DFT results

Within DFT (PBEsol), ScLu$_{3}$Ge$_{4}$ (space group Cm) (under biaxial strain of +2% in the (010) plane) is found to have a density of states within about 0.2 eV of the Fermi level of 0.443 states/eV per atom, an energy relative to the unstrained cell of 9.406 meV/atom and a mean in-plane stress, positive in tension of 3.614 GPa.
Within DFT-LDA, PdNi$_{2}$Co$_{4}$Fe (space group Pm) is found to have a density of states within about 0.2 eV of the Fermi level of 1.085 states/eV per atom, a spin polarisation near the Fermi level of -70.45 % and a largest spin moment on one atom of 2.619 μB.
CrWV$_{6}$ (space group P4/mmm) was studied in DFT-LDA, where its density of states within about 0.2 eV of the Fermi level equals 1.435 states/eV per atom.
FePt3B4 (space group Pmm2) was studied in DFT (PBEsol), where its density of states within about 0.2 eV of the Fermi level equals 0.348 states/eV per atom, its spin polarisation near the Fermi level equals -14.28 %, its largest spin moment on one atom equals 0.868 μB, its magnetocrystalline anisotropy (positive for an easy axis) equals -0.125 meV/atom, its magnetocrystalline anisotropy per volume (positive for an easy axis) equals -2.022 MJ/m³ and its orbital moment of the most magnetic element equals -0.023 μB.